DFT results

crystal & space group & system & theory & remark & result \\
\hline
clinopyroxene magnesium metagermanate & - & antisite Mg on the Ge sublattice & r2SCAN with HSE06 band edges & - & ZPL energy for hole capture by the -2 charge state 2.67 eV; E$_{rel}$ (h⁺ capture at q = -2) 1.05 eV; average phonon energy ⟨ħω⟩ for hole trapping at a defect of charge -2 46 meV; Huang–Rhys factor (lower bound) for hole capture in the -2 charge state 22.8; classical activation barrier to radiationless hole capture at a centre of charge -2 0.62 eV; peak photon energy emitted if hole capture by the -2 charge state is radiative 1.61 eV \\
trigonal La$_3$Ga$_5$SnO$_{14}$ & No. 150 & substitutional Zr on the La site & r2SCAN with HSE06 band edges & By its imaginary polar vibration the perfect crystal would distort at 0 K, and these numbers are for the undistorted form & 0–0 transition energy for electron capture starting from charge state +2 4.33 eV; reorganization energy for electron capture by the q = +2 defect 1.50 eV; average phonon energy for electron capture in charge state +2 54 meV; lower bound on the electron–phonon coupling strength (Huang–Rhys S) for electron capture at defect charge +2 27.6; classical barrier for nonradiative electron capture in the +2 charge state 1.34 eV; PL peak position for radiative electron capture by the +2 charge state 2.83 eV \\
tetragonal YZnAsO & No. 129 & antisite Y on the Zn sublattice & r2SCAN with HSE06 band edges & - & ZPL energy for hole capture by the -1 charge state 1.03 eV; E$_{rel}$ (h⁺ capture at q = -1) 0.47 eV; average phonon energy ⟨ħω⟩ for hole trapping at a defect of charge -1 21 meV; classical activation barrier to radiationless hole capture at a centre of charge -1 0.17 eV; peak photon energy emitted if hole capture by the -1 charge state is radiative 0.57 eV; emission FWHM at 300 K for hole capture in charge state -1 0.38 eV \\
hexagonal RbMgF3 & P63/mmc & Cl on F's site, site 6h at 0.52 0.04 0.25 & r2SCAN with HSE06 band edges & - & 0–0 transition energy for electron capture starting from charge state +1 7.76 eV; reorganization energy for electron capture by the q = +1 defect 1.53 eV; average phonon energy for electron capture in charge state +1 45 meV; lower bound on the electron–phonon coupling strength (Huang–Rhys S) for electron capture at defect charge +1 34.0; classical barrier for nonradiative electron capture in the +1 charge state 6.33 eV; PL peak position for radiative electron capture by the +1 charge state 6.23 eV \\
Bi2Ti4O11 & C2/c & Bi vacancy & r2SCAN with HSE06 band edges & - & 0–0 transition energy for electron capture starting from charge state +1 1.87 eV; classical barrier for nonradiative electron capture in the +1 charge state 0.06 eV \\
Al2GeO4F2 & Pnma & O vacancy, site 4c at 0.03 0.25 0.28 & r2SCAN with HSE06 band edges & further charges may be stable & 0–0 transition energy for electron capture starting from charge state +2 3.95 eV; reorganization energy for electron capture by the q = +2 defect 2.71 eV; average phonon energy for electron capture in charge state +2 40 meV; lower bound on the electron–phonon coupling strength (Huang–Rhys S) for electron capture at defect charge +2 67.5; classical barrier for nonradiative electron capture in the +2 charge state 0.14 eV; PL peak position for radiative electron capture by the +2 charge state 1.23 eV \\
tilasite (CaMg(AsO$_4$)F) & - & Ca vacancy & r2SCAN with HSE06 band edges & - & 0–0 transition energy for electron capture starting from charge state -1 3.99 eV; reorganization energy for electron capture by the q = -1 defect 1.61 eV; average phonon energy for electron capture in charge state -1 59 meV; lower bound on the electron–phonon coupling strength (Huang–Rhys S) for electron capture at defect charge -1 27.2; classical barrier for nonradiative electron capture in the -1 charge state 0.88 eV; PL peak position for radiative electron capture by the -1 charge state 2.38 eV \\
orthorhombic perovskite SZO & No. 62 & Sr vacancy & r2SCAN with HSE06 band edges & further charges may be stable & 0–0 transition energy for electron capture starting from charge state +2 4.25 eV; reorganization energy for electron capture by the q = +2 defect 3.29 eV \\
trigonal MgZn$_4$O$_5$ & No. 156 & O vacancy, Wyckoff site 1b, x = 1/3, y = 2/3, z = 0.82 & r2SCAN with HSE06 band edges & further charges may be stable & 0–0 transition energy for electron capture starting from charge state +1 1.41 eV; reorganization energy for electron capture by the q = +1 defect 1.01 eV; average phonon energy for electron capture in charge state +1 35 meV; lower bound on the electron–phonon coupling strength (Huang–Rhys S) for electron capture at defect charge +1 28.5; classical barrier for nonradiative electron capture in the +1 charge state 0.04 eV \\
barium tungstate-II & - & substitutional K on the Ba site, Wyckoff 4e, x = 0.5, y = 0.56, z = 0.85 & r2SCAN with HSE06 band edges & - & 0–0 transition energy for electron capture starting from charge state 0 3.98 eV; reorganization energy for electron capture by the q = 0 defect 1.47 eV; average phonon energy for electron capture in charge state 0 59 meV; lower bound on the electron–phonon coupling strength (Huang–Rhys S) for electron capture at defect charge 0 24.8; classical barrier for nonradiative electron capture in the 0 charge state 1.07 eV; PL peak position for radiative electron capture by the 0 charge state 2.51 eV \\
cubic K$_4$GeSe$_4$ & No. 218 & substitutional Sb on the Ge site, 6c site (0.25, 0.5, 0) & r2SCAN+rVV10 with HSE06 band edges & - & 0–0 transition energy for electron capture starting from charge state +1 1.65 eV; reorganization energy for electron capture by the q = +1 defect 0.69 eV; average phonon energy for electron capture in charge state +1 27 meV; lower bound on the electron–phonon coupling strength (Huang–Rhys S) for electron capture at defect charge +1 26.1; classical barrier for nonradiative electron capture in the +1 charge state 0.33 eV; PL peak position for radiative electron capture by the +1 charge state 0.96 eV \\
monoclinic NaCaSiO$_3$(OH) & No. 4 & substitutional Li on the Ca site & r2SCAN with HSE06 band edges & further charges may be stable & 0–0 transition energy for electron capture starting from charge state 0 4.35 eV; reorganization energy for electron capture by the q = 0 defect 1.39 eV; average phonon energy for electron capture in charge state 0 77 meV; lower bound on the electron–phonon coupling strength (Huang–Rhys S) for electron capture at defect charge 0 18.1; classical barrier for nonradiative electron capture in the 0 charge state 1.57 eV; PL peak position for radiative electron capture by the 0 charge state 2.96 eV \\
zincblende gallium(III) phosphide & No. 216 & substitutional O on the P site & r2SCAN with HSE06 band edges & - & ZPL energy for hole capture by the 0 charge state 1.20 eV; peak photon energy emitted if hole capture by the 0 charge state is radiative 1.05 eV \\
hexagonal rubidium thorium fluoride (Rb2ThF6) & No. 189 & F self-interstitial (F_i) & r2SCAN with HSE06 band edges & - & 0–0 transition energy for electron capture starting from charge state 0 6.54 eV; reorganization energy for electron capture by the q = 0 defect 2.82 eV; PL peak position for radiative electron capture by the 0 charge state 3.72 eV; full width at half maximum of the emission band at 300 K for electron capture at charge 0 1.02 eV \\
rhombohedral lithium hexachloroniobate (LiNbCl$_6$) & No. 148 & Cl vacancy & r2SCAN+rVV10 with HSE06 band edges & further charges may be stable; The perfect crystal gains by a distortion that a defect or a carrier set off in another calculation, so it is probably unstable at 0 K, and these numbers are for the undistorted form & ZPL energy for hole capture by the 0 charge state 2.31 eV; E$_{rel}$ (h⁺ capture at q = 0) 0.55 eV; average phonon energy ⟨ħω⟩ for hole trapping at a defect of charge 0 37 meV; Huang–Rhys factor (lower bound) for hole capture in the 0 charge state 14.7; classical activation barrier to radiationless hole capture at a centre of charge 0 1.43 eV; peak photon energy emitted if hole capture by the 0 charge state is radiative 1.77 eV \\
triclinic GaPSeS$_3$ & No. 1 & substitutional Fe on the Ga site & r2SCAN with HSE06 band edges & further charges may be stable & 0–0 transition energy for electron capture starting from charge state 0 1.67 eV; reorganization energy for electron capture by the q = 0 defect 0.22 eV; average phonon energy for electron capture in charge state 0 51 meV; lower bound on the electron–phonon coupling strength (Huang–Rhys S) for electron capture at defect charge 0 4.3; classical barrier for nonradiative electron capture in the 0 charge state 2.38 eV; PL peak position for radiative electron capture by the 0 charge state 1.45 eV \\
tetragonal strontium gallium tantalate (Sr$_2$GaTaO$_6$) & No. 87 & substitutional Mg on the Ga site & r2SCAN with HSE06 band edges & - & 0–0 transition energy for electron capture starting from charge state 0 5.10 eV; reorganization energy for electron capture by the q = 0 defect 1.20 eV; average phonon energy for electron capture in charge state 0 52 meV; lower bound on the electron–phonon coupling strength (Huang–Rhys S) for electron capture at defect charge 0 23.1; classical barrier for nonradiative electron capture in the 0 charge state 3.18 eV; PL peak position for radiative electron capture by the 0 charge state 3.91 eV \\
Ruddlesden-Popper SrLa$_2$Al$_2$O$_7$ & - & La vacancy & r2SCAN with HSE06 band edges & further charges may be stable & 0–0 transition energy for electron capture starting from charge state -2 2.92 eV; reorganization energy for electron capture by the q = -2 defect 1.02 eV; average phonon energy for electron capture in charge state -2 64 meV; lower bound on the electron–phonon coupling strength (Huang–Rhys S) for electron capture at defect charge -2 15.9; classical barrier for nonradiative electron capture in the -2 charge state 0.88 eV; PL peak position for radiative electron capture by the -2 charge state 1.90 eV \\
rhombohedral magnesium orthotellurate (Mg$_3$TeO$_6$) & No. 148 & substitutional C on the O site, frac. coords [0.03, 0.2, 0.4], Wyckoff symbol 18f & r2SCAN with HSE06 band edges & further charges may be stable & 0–0 transition energy for electron capture starting from charge state +2 2.59 eV; classical barrier for nonradiative electron capture in the +2 charge state 0.01 eV \\
beta-SbO2 & C2/c & C on O's site, site 8f at 0.19 0.45 0.68 & r2SCAN with HSE06 band edges & - & 0–0 transition energy for electron capture starting from charge state 0 1.82 eV; reorganization energy for electron capture by the q = 0 defect 0.83 eV; average phonon energy for electron capture in charge state 0 49 meV; lower bound on the electron–phonon coupling strength (Huang–Rhys S) for electron capture at defect charge 0 17.1; classical barrier for nonradiative electron capture in the 0 charge state 0.30 eV; PL peak position for radiative electron capture by the 0 charge state 0.99 eV \\
ZnSeO3 & Pnma & O vacancy, site 8d at 0.19 0.08 0.37 & r2SCAN with HSE06 band edges & further charges may be stable & ZPL energy for hole capture by the -2 charge state 2.86 eV; E$_{rel}$ (h⁺ capture at q = -2) 1.29 eV; average phonon energy ⟨ħω⟩ for hole trapping at a defect of charge -2 31 meV; Huang–Rhys factor (lower bound) for hole capture in the -2 charge state 41.8; classical activation barrier to radiationless hole capture at a centre of charge -2 0.48 eV; peak photon energy emitted if hole capture by the -2 charge state is radiative 1.57 eV \\
HZO (HfZrO$_4$) & No. 4 & substitutional S on the O site, 2a position with (x, y, z) = (0.43, 0.14, 0.37) & DFT-HSE06 & further charges may be stable & ZPL energy for hole capture by the -1 charge state 5.31 eV; E$_{rel}$ (h⁺ capture at q = -1) 0.70 eV; average phonon energy ⟨ħω⟩ for hole trapping at a defect of charge -1 69 meV; Huang–Rhys factor (lower bound) for hole capture in the -1 charge state 10.2; classical activation barrier to radiationless hole capture at a centre of charge -1 7.55 eV; peak photon energy emitted if hole capture by the -1 charge state is radiative 4.61 eV \\
tetragonal Ag$_2$CdSiSe$_4$ & No. 121 & antisite Se on the Cd sublattice & r2SCAN+rVV10 with HSE06 band edges & further charges may be stable & ZPL energy for hole capture by the -1 charge state 0.90 eV; E$_{rel}$ (h⁺ capture at q = -1) 0.42 eV; average phonon energy ⟨ħω⟩ for hole trapping at a defect of charge -1 8 meV; classical activation barrier to radiationless hole capture at a centre of charge -1 0.14 eV; peak photon energy emitted if hole capture by the -1 charge state is radiative 0.48 eV; emission FWHM at 300 K for hole capture in charge state -1 0.35 eV \\
triclinic TaTe$_4$I & No. 2 & Ta vacancy & r2SCAN+rVV10 with HSE06 band edges & further charges may be stable & ZPL energy for hole capture by the 0 charge state 0.39 eV; E$_{rel}$ (h⁺ capture at q = 0) 0.14 eV; average phonon energy ⟨ħω⟩ for hole trapping at a defect of charge 0 12 meV; classical activation barrier to radiationless hole capture at a centre of charge 0 0.12 eV; peak photon energy emitted if hole capture by the 0 charge state is radiative 0.25 eV; emission FWHM at 300 K for hole capture in charge state 0 0.20 eV \\